Calculated properties

Compound	Space group	Case	Functional	Result
AlCo2B2	Cmmm, orthorhombic	wavelength: 450, thickness: 10	DFT-PBEsol	minimum principal-axis plasma energy ħω_p,min 3.62 eV; reflectance at 450 nm 36 %; plasmonic figure of merit −ε′/ε″ at 450 nm 0.00; CIELAB lightness 69; colour coordinate a* 1; yellowness (b*) 4
Bi2Pt2Cs	I4/mmm, tetragonal	wavelength: 1550, thickness: 10	DFT-PBE	minimum principal-axis plasma energy ħω_p,min 1.34 eV; optical transmission window width above the lowest-energy plasmon 0.00 eV; reflectance at 1550 nm 64 %; plasmonic figure of merit −ε′/ε″ at 1550 nm 2.18; CIELAB lightness 73; colour coordinate a* -3
B2 TlMg	Pm-3m, cubic	-	r2SCAN+rVV10	minimum principal-axis plasma energy ħω_p,min 9.56 eV; solar absorptance αs (flat surface) 14 %; plasmonic figure of merit −ε′/ε″ at 532 nm 0.00; reflectance at 532 nm 32 %; T_vis (daylight, 10 nm thick film) 52 %; reflectance contrast between polarisations at 532 nm 0 points
Pd2MgCa	Fm-3m, cubic	wavelength: 633, thickness: 10	DFT-PBEsol	minimum principal-axis plasma energy ħω_p,min 6.31 eV; ωp,mid/ωp,max (principal values) 1; reflectance at 633 nm 66 %; plasmonic figure of merit −ε′/ε″ at 633 nm 1.00; CIELAB lightness 81; colour coordinate a* 2
Zr2PCl2	R-3m	wavelength: 633, thickness: 10	r2SCAN+rVV10	minimum principal-axis plasma energy ħω_p,min 0.45 eV; ωp,mid/ωp,max (principal values) 1; reflectance at 633 nm 46 %; plasmonic figure of merit −ε′/ε″ at 633 nm 0.00; CIELAB lightness 68; colour coordinate a* 5
InAuMg	F-43m, cubic	wavelength: 633, thickness: 10	DFT-PBE	minimum principal-axis plasma energy ħω_p,min 7.31 eV; reflectance at 633 nm 82 %; plasmonic figure of merit −ε′/ε″ at 633 nm 2.32; CIELAB lightness 81; colour coordinate a* 24; yellowness (b*) 0.00
Li2BC	R3m, rhombohedral	wavelength: 633, thickness: 10	DFT-PBE	minimum principal-axis plasma energy ħω_p,min 2.73 eV; optical transmission window width above the lowest-energy plasmon 0.34 eV; reflectance at 633 nm 66 %; plasmonic figure of merit −ε′/ε″ at 633 nm 2.80; CIELAB lightness 77; colour coordinate a* 4
barium azide (BaN6)	P6_3/m, hexagonal	-	DFT-r2SCAN	minimum principal-axis plasma energy ħω_p,min 0.79 eV; solar absorptance αs (flat surface) 66 %; plasmonic figure of merit −ε′/ε″ at 800 nm 0.00; reflectance at 800 nm 28 %; T_vis (daylight, 10 nm thick film) 98 %; reflectance contrast between polarisations at 800 nm 18 points
Ca7K	Fm-3m, cubic	-	DFT-r2SCAN	minimum principal-axis plasma energy ħω_p,min 4.08 eV; solar absorptance αs (flat surface) 23 %; plasmonic figure of merit −ε′/ε″ at 633 nm 2.58; reflectance at 633 nm 80 %; T_vis (daylight, 10 nm thick film) 70 %; reflectance contrast between polarisations at 633 nm 0 points
Y2C2S	C2/m	-	r2SCAN+rVV10	minimum principal-axis plasma energy ħω_p,min 2.74 eV; solar absorptance αs (flat surface) 45 %; plasmonic figure of merit −ε′/ε″ at 633 nm 0.00; reflectance at 633 nm 44 %; T_vis (daylight, 10 nm thick film) 67 %; reflectance contrast between polarisations at 633 nm 66 points
Sr2PtSiC6	P-6m2	wavelength: 633, thickness: 10	DFT-PBEsol	minimum principal-axis plasma energy ħω_p,min 0.92 eV; ωp,mid/ωp,max (principal values) 1; reflectance at 633 nm 64 %; plasmonic figure of merit −ε′/ε″ at 633 nm 1.08; CIELAB lightness 79; colour coordinate a* -4
Pd2BaGe2	I4/mmm, tetragonal	wavelength: 633, thickness: 10	DFT-PBE	minimum principal-axis plasma energy ħω_p,min 4.02 eV; reflectance at 633 nm 61 %; plasmonic figure of merit −ε′/ε″ at 633 nm 0.54; CIELAB lightness 79; colour coordinate a* -1; yellowness (b*) 20
TlLi3Cl2	P-3m1, trigonal	-	r2SCAN+rVV10	minimum principal-axis plasma energy ħω_p,min 0.56 eV; solar absorptance αs (flat surface) 45 %; plasmonic figure of merit −ε′/ε″ at 633 nm 0.50; reflectance at 633 nm 46 %; reflectance contrast between polarisations at 633 nm 45 points
CoTeSeBr2	Pm, monoclinic	wavelength: 1064, thickness: 10	r2SCAN+rVV10	minimum principal-axis plasma energy ħω_p,min 0.66 eV; optical transmission window width above the lowest-energy plasmon 0.00 eV; reflectance at 1064 nm 52 %; plasmonic figure of merit −ε′/ε″ at 1064 nm 0.00; CIELAB lightness 66; colour coordinate a* 3
Hg2SrNa	Amm2, orthorhombic	-	DFT-r2SCAN	minimum principal-axis plasma energy ħω_p,min 3.43 eV; solar absorptance αs (flat surface) 33 %; plasmonic figure of merit −ε′/ε″ at 800 nm 1.06; reflectance at 800 nm 75 %; T_vis (daylight, 10 nm thick film) 57 %; reflectance contrast between polarisations at 800 nm 23 points
CoThSi	I4_1md, tetragonal	wavelength: 633, thickness: 10	DFT-PBEsol	minimum principal-axis plasma energy ħω_p,min 1.52 eV; ωp,mid/ωp,max (principal values) 1; reflectance at 633 nm 58 %; plasmonic figure of merit −ε′/ε″ at 633 nm 0.17; CIELAB lightness 78; colour coordinate a* 2
NiSc3C4	Immm, orthorhombic	wavelength: 550, thickness: 10	DFT-r2SCAN	minimum principal-axis plasma energy ħω_p,min 1.61 eV; reflectance at 550 nm 43 %; plasmonic figure of merit −ε′/ε″ at 550 nm 0.00; CIELAB lightness 71; colour coordinate a* 2; yellowness (b*) 7
LuCsI3	P6_3/mmc, hexagonal	-	r2SCAN+rVV10	minimum principal-axis plasma energy ħω_p,min 1.22 eV; solar absorptance αs (flat surface) 80 %; plasmonic figure of merit −ε′/ε″ at 633 nm 0.00; reflectance at 633 nm 7 %
WI2F6	Fmm2, orthorhombic	-	DFT-r2SCAN	minimum principal-axis plasma energy ħω_p,min 0.04 eV; solar absorptance αs (flat surface) 71 %; plasmonic figure of merit −ε′/ε″ at 633 nm 0.00; reflectance at 633 nm 14 %; reflectance contrast between polarisations at 633 nm 24 points
AlMg2Si3	P4/mmm, tetragonal	wavelength: 310, thickness: 10	DFT-r2SCAN	minimum principal-axis plasma energy ħω_p,min 6.64 eV; reflectance at 310 nm 83 %; plasmonic figure of merit −ε′/ε″ at 310 nm 1.83; CIELAB lightness 85; colour coordinate a* 4; yellowness (b*) -6
PtCuIn3Sn	Pmm2	wavelength: 800, thickness: 10	DFT-PBEsol	minimum principal-axis plasma energy ħω_p,min 6.28 eV; reflectance at 800 nm 70 %; plasmonic figure of merit −ε′/ε″ at 800 nm 0.53; CIELAB lightness 87; colour coordinate a* -1; yellowness (b*) -1
Ta15HfO35	Amm2, orthorhombic	wavelength: 633, thickness: 10	DFT-r2SCAN	minimum principal-axis plasma energy ħω_p,min 0.01 eV; ωp,mid/ωp,max (principal values) 0.99; optical transmission window width above the lowest-energy plasmon 1.36 eV; reflectance at 633 nm 38 %; plasmonic figure of merit −ε′/ε″ at 633 nm 0.00; CIELAB lightness 48
ZrBr2Cl	Cmcm, orthorhombic	wavelength: 633, thickness: 10	r2SCAN+rVV10	minimum principal-axis plasma energy ħω_p,min 0.25 eV; photon energy at which transitions between bands give an ε2 of 1 3.97 eV; optical transmission window width above the lowest-energy plasmon 2.69 eV; plasmonic figure of merit −ε′/ε″ at 633 nm 0.00; width of the energy window where the principal components of Re ε differ in sign 1.80 eV
In2ZnLi2	P4/m, tetragonal	wavelength: 300, thickness: 10	DFT-r2SCAN	minimum principal-axis plasma energy ħω_p,min 6.91 eV; ωp,mid/ωp,max (principal values) 0.87; reflectance at 300 nm 74 %; plasmonic figure of merit −ε′/ε″ at 300 nm 1.92; CIELAB lightness 93; colour coordinate a* 0.00
Bi2CaLi2	I4/mmm, tetragonal	wavelength: 633, thickness: 10	DFT-r2SCAN	minimum principal-axis plasma energy ħω_p,min 0.62 eV; optical transmission window width above the lowest-energy plasmon 0.00 eV; reflectance at 633 nm 36 %; plasmonic figure of merit −ε′/ε″ at 633 nm 0.00; CIELAB lightness 58; colour coordinate a* 9
ScTiN2	I41/amd	-	DFT-r2SCAN	minimum principal-axis plasma energy ħω_p,min 4.56 eV; solar absorptance αs (flat surface) 44 %; T_vis (daylight, 200 nm thick film) 3 %; ωp,mid/ωp,max (principal values) 1
Al3Pt2Si	Pn-3m, cubic	-	r2SCAN+rVV10	minimum principal-axis plasma energy ħω_p,min 6.24 eV; solar absorptance αs (flat surface) 26 %; average C_abs/V of a small sphere in water (λ = 400–700 nm) 35.6 μm² per μm³
BaMgTa2O6	Fm-3m	-	DFT-r2SCAN	minimum principal-axis plasma energy ħω_p,min 5.03 eV; solar absorptance αs (flat surface) 27 %; T_vis (daylight, 200 nm thick film) 5 %; reflectance at 633 nm 89 %; plasmonic figure of merit −ε′/ε″ at 633 nm 7.08; reflectance contrast between polarisations at 633 nm 0 points
Ga4NiLu	Cmcm, orthorhombic	wavelength: 633, thickness: 10	DFT-PBEsol	minimum principal-axis plasma energy ħω_p,min 3.61 eV; ωp,mid/ωp,max (principal values) 0.85; reflectance at 633 nm 64 %; plasmonic figure of merit −ε′/ε″ at 633 nm 0.12; CIELAB lightness 84; colour coordinate a* 0.00
Y3H4O2	I4/mmm, tetragonal	wavelength: 633, thickness: 10	DFT-PBE	minimum principal-axis plasma energy ħω_p,min 1.68 eV; optical transmission window width above the lowest-energy plasmon 0.86 eV; reflectance at 633 nm 5 %; plasmonic figure of merit −ε′/ε″ at 633 nm 0.00; CIELAB lightness 37; colour coordinate a* -4
CoHf6Te2	P-62m, hexagonal	wavelength: 633, thickness: 10	r2SCAN+rVV10	minimum principal-axis plasma energy ħω_p,min 1.35 eV; reflectance at 633 nm 53 %; plasmonic figure of merit −ε′/ε″ at 633 nm 0.00; CIELAB lightness 76; colour coordinate a* 1; yellowness (b*) 2
Ag3Li3H2	R-3m, rhombohedral	-	DFT-r2SCAN	minimum principal-axis plasma energy ħω_p,min 1.55 eV; solar absorptance αs (flat surface) 26 %; ωp,mid/ωp,max (principal values) 1